Within r2SCAN+rVV10, against HSE06's band edges, the H_i defect in alpha-As4S4 is found to have a deepest defect level measured from the nearest band edge of 1.26 eV, a position of the defect's donor level below E_CBM of 1.29 eV, an acceptor CTL w.r.t. VBM of 1.26 eV and a formation energy of interstitial H⁺ with the Fermi level at the valence band maximum of 0.29 eV.
orthorhombic MnRb2S4V [Fddd, #70] was studied in r2SCAN+rVV10, where its EFG tensor eigenvalue Vzz for Rb equals -3.40 ×10²¹ V/m², its ηQ(Rb) equals 0.90, its Rb quadrupolar coupling constant CQ (absolute value) equals 11.0 MHz, its highest nuclear quadrupole resonance frequency of rubidium equals 6.19 MHz, its EFG tensor eigenvalue Vzz for Mn equals -4.15 ×10²¹ V/m² and its ηQ(Mn) equals 0.24.
Within r2SCAN+U, rhombohedral Bi2CeMnO6 [R3, #146] is found to have a saturation magnetisation μ_0M_s of 0.39 T.
tetragonal Co2MgScY [I-4m2, #119] was studied in PBEsol, where its lowest zone-centre optic mode frequency (negative when imaginary) equals 108.7 cm-1.
Within r2SCAN, hexagonal NdSnZn [P63/mmc, #194] is found to have a Fermi-level DOS including spin-orbit effects of 0.18 per eV per atom.
monoclinic C6H10Br2N2 [P21/c, #14] was studied in r2SCAN+rVV10, where its per-atom electron population of the occupied C(2p) states equals 2.8, its mean energy of the filled carbon 2p states measured from the valence band edge equals -4.69 eV, its per-atom electron population of the occupied H(1s) states equals 0.6, its mean energy of the filled hydrogen 1s states measured from the valence band edge equals -6.60 eV, its per-atom electron population of the occupied N(2p) states equals 3.9 and its mean energy of the filled nitrogen 2p states measured from the valence band edge equals -7.85 eV.
orthorhombic Na2O7Pu2Rb [Cmcm, #63] was studied in HSE06, where its computed smallest valence-to-conduction band separation at the same k-point equals 2.23 eV.
C15 YFe2 [Fd-3m] was studied in vdW-DF3-opt2, where its heat of formation equals -0.10 eV atom⁻¹.
orthorhombic Au4In3Si [Pmm2, #25] was studied in r2SCAN, where its heat of formation equals -0.11 eV atom⁻¹.
Interstitial Be in V5C2 [C2/c] was studied in r2SCAN (remark: with one C atom pushed out of its site), where its lattice volume expansion due to a single beryllium interstitial equals 11.1 Å3.
orthorhombic Ba5Sb4(201) on top of cubic ErNiSb(110) was studied in r2SCAN+rVV10 with HSE06 band edges (remark: 4f levels left out), where its band offset VBM(Ba5Sb4) − VBM(ErNiSb) equals -0.46 eV and its band offset CBM(Ba5Sb4) − CBM(ErNiSb) equals -0.15 eV.
Within r2SCAN shifted to the HSE06 gap, rhombohedral KO12P3Sn2 [R-3c, #167] is found to have a n(0) of 1.60, an electronic dielectric constant of 2.55, a real refractive index (589 nm) of 1.61, a Δn (long-wavelength limit) of 0.013, a birefringence at 589 nm of 0.013 and an Abbe value of 68.